Computed values

According to SevenNet-0 (machine-learned potential), TiVGe [P4/nmm, #129] has a unit cell volume (Z = 2) of 91.13 Å³.